{"compound": "BaCu4TiO(PO4)4", "space_group": "P4212", "method": "r2SCAN+U", "ΘCW [K]": -15}
{"compound": "orthorhombic ScZnTlF6", "space_group": "Imma, no. 74", "method": "r²SCAN", "E_f [eV/atom]": -3.2}
{"compound": "tetragonal Sn2PtFeNb2", "space_group": "I-42d, no. 122", "system": "+3% biaxial strain in the (100) plane", "method": "HSE", "calculated energy gap [eV]": 1.0}
{"compound": "tetragonal Ga4Ni2Co", "space_group": "I4/mmm, no. 139", "method": "r²SCAN", "Ga 4p orbital occupancy per atom": 2.3, "mean energy of the filled gallium 4p states measured from the Fermi level [eV]": -4.48}
{"compound": "orthorhombic CrNbB2", "space_group": "Amm2, no. 38", "method": "r²SCAN", "average Bader volume of Nb [Å^3]": 11.9, "average Bader volume of Cr [Å^3]": 9.9, "average Bader volume of B [Å^3]": 8.8}
{"compound": "tetragonal ordered Ni3Sn0.5Ge0.5", "space_group": "P4/mmm, no. 123", "method": "r²SCAN", "interband contribution to ε2 at 0.5 eV": 37, "interband contribution to ε2 at 0.75 eV": 66, "interband contribution to ε2 at 1 eV": 87, "interband contribution to ε2 at 1.25 eV": 67, "interband contribution to ε2 at 1.5 eV": 49, "interband contribution to ε2 at 2 eV": 21}
{"compound": "YScGa4", "space_group": "Imm2", "system": "(103) surface", "method": "r²SCAN", "remark": "on the Y side of (103), next to Ga, Sc and Y", "r²SCAN barrier height Eb for dissociative chemisorption of gaseous N2 [eV]": 0.47, "activation barrier Ea for N2(ads) dissociation calculated with the r2SCAN functional [eV]": 1.08, "r2SCAN saddle-point energy for N2 dissociation [eV]": 0.47, "r2SCAN dissociative adsorption energy of N2 (adjacent fragments) [eV]": -1.09}
{"compound": "rhombohedral Al2Ga5P3Sb4", "space_group": "R3m, no. 160", "system": "+3% biaxial strain in the (0001) plane, other dimensions held", "method": "r²SCAN", "lowest zone-center optical phonon frequency (negative if imaginary) [cm⁻¹]": 31.68}